First-principles data

compound, space group, method, result
Sn2GeSeTe2, P3m1, DFT-PBEsol, unit cell volume 166.9 Å³; number of formula units Z 1
Er2HoCs3S6, C2/m, r²SCAN+rVV10, unit cell volume 673.0 Å³; number of formula units Z 2
Ag3Li3F5Br, P3m1, DFT-PBEsol, volume of the conventional unit cell (12 atoms) 146.8 Å³
Hg2Cu2MgSr, P-3m1, DFT-HSE06, conventional cell volume (6 atoms) 133.6 Å³
Pb4MgIn2O8, P-1, DFT-r2SCAN, volume of the unit cell 248.4 Å³; number of formula units Z 1
Rh2NiSb3, P2_1/m, r²SCAN+rVV10, volume of the conventional unit cell 1292 Å³; number of atoms in the cell 72
Ga3InSb4, P-43m, PET-OMAD-S (machine-learned potential), unit-cell volume 240.0 Å³; number of atoms in the cell 8
Mg2MnB6, Pbam, DFT-r2SCAN, unit-cell volume 322.6 Å³; number of atoms in the cell 36
Sr2RbCsCl6, Cmmm, PBEsol+D3(BJ), unit cell volume 641.7 Å³; number of atoms in the cell 20
TlNa3O2, Pnma, DFT-r2SCAN, unit cell volume (24 atoms) 408.0 Å³
Bi2YLa, P4/mmm, DFT-r2SCAN, unit cell volume 137.5 Å³; number of formula units Z 1
Hg4MgSe2Te3, I-4m2, WC, unit cell volume 617.1 Å³; number of formula units Z 2; volume per atom 30.86 Å³